Calculated properties

Task: estimate the PBEsol result for Zn3Rh2Ba in P6/mmm (remark: without LO-TO splitting).
Answer: highest-frequency Γ mode without LO–TO splitting 238 cm⁻¹